Calculated properties

Task: estimate the DFT (r2SCAN) result for Sr3Mg4Ge4 [Immm].
Answer: mean formation energy of a set of vacancies 1.00 eV